Task: estimate the DFT-HSE06 result for Pt9Co2Mn (P4/mmm, tetragonal).
Answer: cell volume V (Z = 1) 177.2 Å³

Task: estimate the PET-MAD-S 1.6 (machine-learned potential) result for SnC (R3m).
Answer: cell volume V (hexagonal axes, Z = 24) 772.2 Å³

Q: What does r²SCAN+rVV10 give for AlAgCs2Sb2 (Ibam, orthorhombic)?
A: The cell volume V is 805.2 Å³ and the number of formula units Z is 4.

Q: What does CHGNet 0.3.0 (machine-learned potential) give for Cu2Ni4PtCo (P3m1, trigonal)?
A: The cell volume V (Z = 2) is 190.2 Å³.

Task: estimate the HSE06+D3 result for SnRb2O2 (P2_12_12_1, orthorhombic).
Answer: cell volume V (Z = 4) 456.6 Å³

Task: estimate the r²SCAN+rVV10 result for BeCdTe2 (P-4m2, tetragonal).
Answer: cell volume V 112.3 Å³ and number of atoms in the cell 4

Q: What does DFT-PBEsol give for Nb4Si (P4/nbm, tetragonal)?
A: The cell volume V (70 atoms) is 1173 Å³ and the volume per atom is 16.76 Å³.

Task: estimate the DFT-r2SCAN result for NaCl-type strontium monosulfide.
Answer: cell volume V (Z = 4) 220.9 Å³ and volume per atom 27.61 Å³

Q: What does r²SCAN+U give for FeLi2Si4O10 (P-1, triclinic)?
A: The cell volume V (34 atoms) is 409.4 Å³.

Task: estimate the SevenNet-0 (machine-learned potential) result for BiSb (R3m).
Answer: cell volume V (hexagonal axes, Z = 3) 204.6 Å³

Task: estimate the DFT-r2SCAN result for Zn3K2O4 (C2/c, monoclinic).
Answer: cell volume V (36 atoms) 522.0 Å³ and volume per atom 14.50 Å³

Task: estimate the DFT-r2SCAN result for Sr4Al6O12(SO4) (I-43m).
Answer: cell volume V 812.2 Å³ and number of atoms in the cell 54

Q: What does DFT-r2SCAN give for Nb3Zr (Fm-3m, cubic)?
A: The cell volume V is 304.6 Å³ and the number of atoms in the cell is 16.

Task: estimate the r²SCAN+rVV10 result for Al2GaNi4Y (R-3m, rhombohedral).
Answer: cell volume V (hexagonal axes, Z = 3) 340.3 Å³

Task: estimate the DFT-PBEsol result for Zr2TaN3 (C2/m).
Answer: cell volume V 135.5 Å³ and number of formula units Z 2

Q: What does r²SCAN+U give for VRb2F5 (P4/mmm, tetragonal)?
A: The cell volume V is 152.2 Å³, the number of atoms in the cell is 8 and the volume per atom is 19.02 Å³.

Q: What does r²SCAN+D4 give for CaZn2N2 (P-3m1)?
A: The cell volume V is 60.65 Å³, the number of atoms in the cell is 5 and the volume per atom is 12.13 Å³.

Q: What does DFT-r2SCAN give for Pd9MnTa2 (P4/mmm, tetragonal)?
A: The cell volume V is 181.7 Å³, the number of atoms in the cell is 12 and the volume per atom is 15.14 Å³.

Task: estimate the DFT-r2SCAN result for cubic calcium titanium trioxide (Pm-3m, cubic).
Answer: cell volume V (5 atoms) 57.16 Å³

Q: What does OFR2 give for ZrGe (zirconium monogermanide) (Cmcm, orthorhombic)?
A: The cell volume V (Z = 4) is 147.8 Å³.

Q: What does DFT-r2SCAN give for Zr3PAs (Cmcm, orthorhombic)?
A: The cell volume V is 405.0 Å³ and the number of atoms in the cell is 20.

Q: What does DFT-r2SCAN give for V2BC (Cmcm, orthorhombic)?
A: The cell volume V (Z = 4) is 145.4 Å³.

Q: What does PET-OMAD-S (machine-learned potential) give for PdWGe (P4/nmm, tetragonal)?
A: The cell volume V is 94.29 Å³ and the number of atoms in the cell is 6.

Q: What does r²SCAN+rVV10 give for CuAu-ordered CuInS2 (P-4m2)?
A: The cell volume V (Z = 1) is 83.76 Å³.